Simulation summary

[r²SCAN+SOC] In2PSb (space group Cm), (010) surface, 10.9 Å film (remark: doubtful: it includes the strain energy of another functional's geometry): surface energy = 0.50 J/m2
[r²SCAN] ZnAl2Se2S2(001) slab (space group C2, No. 5), top layer half a plane of AlSe2, then ZnAlS2: surface energy = 0.72 J/m2
[r²SCAN+rVV10] AsSF (space group P212121), (100) surface: surface energy = 0.20 J/m2
[r²SCAN+rVV10] LuHf3NiRh3Bi4 (space group R3m), (10-11) surface, no spin (remark: may be polar): surface energy = 1.68 J/m2
[r²SCAN] VMoB2(013) slab (space group Amm2, No. 38): surface energy = 3.38 J/m2
[r²SCAN] CuHg2InS4 (space group Pmn21), (010) surface: surface energy = 0.25 J/m2
[r²SCAN] TiNbSbO6(010) slab (space group P-1, No. 2), top layer O, then O and O: surface energy = 0.79 J/m2
[r²SCAN] Rb2MgFeH6(11-20) slab (space group P-3m1, No. 164), 9.0 Å thick film: surface energy = 0.38 J/m2
[MACE-MPA-0 (machine-learned potential)] Ga2I3(100) slab (space group P21/c, No. 14), 12.8 Å thick film: surface energy = 0.06 J/m2
[GGA-PBEsol] IrInO4(001) slab (space group P21/c, No. 14), 13.1 Å thick film: surface energy = 1.45 J/m2
[r²SCAN] Zr2N (space group P42/mnm), (111) surface: surface energy = 2.04 J/m2
[r²SCAN] SrMnZrN3(110) slab (space group P21/m, No. 11), 9.0 Å thick film (remark: doubtful): surface energy = 1.08 J/m2
[HSE] ScAuSnS2Se(010) slab (space group Cmcm, No. 63), 7.0 Å thick film: surface energy = 0.15 J/m2
[r²SCAN] Zn3GaO3N(11-20) slab (space group P3m1, No. 156): surface energy = 1.38 J/m2
[r²SCAN+rVV10] LaInSe(001) slab (space group P4/nmm, No. 129): surface energy = 0.62 J/m2
[r²SCAN] YTlGeBr6(11-20) slab (space group P312, No. 149), 14.4 Å thick film: surface energy = 0.17 J/m2
[r²SCAN] TaI3Br(20-1) slab (space group C2/m, No. 12): surface energy = 0.03 J/m2
[r²SCAN] BaBi3O4SeI(120) slab (space group Pmn21, No. 31) (remark: perhaps lowered by a distortion): surface energy = 0.35 J/m2
[r²SCAN] MgHf3B8(30-31) slab (space group P6/mmm, No. 191): surface energy = 3.07 J/m2
[GGA-PBEsol] CsSnFBr2(010) slab (space group P21/m, No. 11), 8.7 Å thick film: surface energy = 0.17 J/m2
[r²SCAN] Ti5VC4(100) slab (space group C2/m, No. 12): surface energy = 1.76 J/m2
[r²SCAN] G-phase Nb6Co16Ge7(110) slab: surface energy = 2.12 J/m2
[GGA-PBEsol] ScRh4 (space group I4/m), (110) surface, 4.3 Å film: surface energy = 2.60 J/m2
[r²SCAN] V3P(120) slab (space group P42/n, No. 86): surface energy = 2.49 J/m2
[HISS] La3Co2Ge4(010) slab (space group C2/m, No. 12), 4.2 Å thick film (remark: doubtful: it includes the strain energy of another functional's geometry): surface energy = 1.16 J/m2
[LAK] Pb2SnS2Te(11-20) slab (space group P-3m1, No. 164), 6.4 Å thick film (remark: doubtful: it includes the strain energy of another functional's geometry): surface energy = 0.44 J/m2
[r²SCAN] Cu5Si2(151) slab (space group Cmcm, No. 63): surface energy = 1.06 J/m2
[r²SCAN] Cu4AlSi(102) slab (space group Amm2, No. 38): surface energy = 1.31 J/m2
[r²SCAN+rVV10] Cu2MgSiTe4(001) slab (space group I-42m, No. 121), top layer half a plane of Cu, then 2 Te: surface energy = 0.45 J/m2
[r²SCAN] HgZn3 (space group Pm-3m), (100) surface: surface energy = 0.17 J/m2
[r²SCAN] γ-Sr2GeSe4(001) slab: surface energy = 0.42 J/m2
[GGA-PBEsol] Ta3Rh (space group Pm-3n), (111) surface: surface energy = 2.99 J/m2